{"formula": "SrPt2Ag3", "sg": "No. 191", "xc": "r2SCAN meta-GGA", "total magnetic moment [μB/formula unit]": 0.00}
{"formula": "Na5CuHf3Te3O18", "sg": "P-1", "xc": "r2SCAN meta-GGA", "total magnetic moment [μB/formula unit]": 0.00}
{"formula": "sodium metaborate (NaBO2)", "sg": "No. 122", "xc": "HSE06 hybrid DFT", "total magnetic moment [μB/formula unit]": 0.00}
{"formula": "K2PdI5", "sg": "P4/mcc", "xc": "r2SCAN+rVV10", "total magnetic moment [μB/formula unit]": 0.00}
{"formula": "ThPtHg", "sg": "No. 187", "xc": "r2SCAN+rVV10", "total magnetic moment [μB/formula unit]": 0.00}
{"formula": "ScSbS3", "sg": "No. 139", "xc": "r2SCAN+rVV10", "total magnetic moment [μB/formula unit]": 0.00}
{"formula": "K3TlTaO3F3", "sg": "No. 107", "xc": "r2SCAN+rVV10", "total magnetic moment [μB/formula unit]": 0.00}
{"formula": "GdAgGe", "sg": "No. 189", "xc": "r2SCANh", "remark": "in its own antiferromagnetic order", "total magnetic moment [μB/formula unit]": 0.00}
{"formula": "Na4SnSb3", "sg": "No. 25", "xc": "r2SCAN+rVV10", "total magnetic moment [μB/formula unit]": 0.00}
{"formula": "hexagonal Laves phase Mg2Ir3Si", "xc": "r2SCAN meta-GGA", "total magnetic moment [μB/formula unit]": 0.00}
{"formula": "L12 CrPt3", "sg": "No. 221", "xc": "PBE0", "remark": "in its own antiferromagnetic order", "total magnetic moment [μB/formula unit]": 0.00}
{"formula": "La2CuTiO6", "sg": "P21/m", "xc": "HSE06 hybrid DFT", "total magnetic moment [μB/formula unit]": 0.00}
{"formula": "Zr3TlS", "sg": "No. 221", "xc": "r2SCAN meta-GGA", "total magnetic moment [μB/formula unit]": 0.00}
{"formula": "Fe2TaN3", "sg": "Cmc21", "xc": "r2SCAN meta-GGA", "total magnetic moment [μB/formula unit]": 0.00}
{"formula": "Ra2PdTeO6", "sg": "No. 12", "xc": "r2SCAN meta-GGA", "total magnetic moment [μB/formula unit]": 0.00}
{"formula": "Ti2Co4GaAl", "sg": "No. 119", "xc": "GGA-PBEsol", "remark": "another spin order may be lower", "total magnetic moment [μB/formula unit]": 1.55}
{"formula": "Ba2ThS6", "sg": "No. 137", "xc": "r2SCAN meta-GGA", "total magnetic moment [μB/formula unit]": 0.00}
{"formula": "Li2LuYTe4", "sg": "No. 164", "xc": "r2SCAN+rVV10", "total magnetic moment [μB/formula unit]": 0.00}
{"formula": "K6CdTe4", "sg": "No. 186", "xc": "r2SCAN+rVV10", "total magnetic moment [μB/formula unit]": 0.00}
{"formula": "Mn3BiI3", "sg": "No. 6", "xc": "HSE06 hybrid DFT", "remark": "not the ground state; doubtful: it relaxed to a cell whose proportions differ from the given one's by over 8%", "total magnetic moment [μB/formula unit]": 15.00}
{"formula": "Mg6Ga2N", "sg": "P4/mmm", "xc": "r2SCAN meta-GGA", "total magnetic moment [μB/formula unit]": 0.00}
{"formula": "Mn4H7", "sg": "No. 215", "xc": "r2SCAN meta-GGA", "total magnetic moment [μB/formula unit]": 12.9}
{"formula": "NiCu4", "sg": "No. 139", "xc": "r2SCAN meta-GGA", "total magnetic moment [μB/formula unit]": 0.1}
{"formula": "RbPd4S2", "sg": "No. 65", "xc": "r2SCAN+rVV10", "remark": "the magnetic order is undecided", "total magnetic moment [μB/formula unit]": 0.4}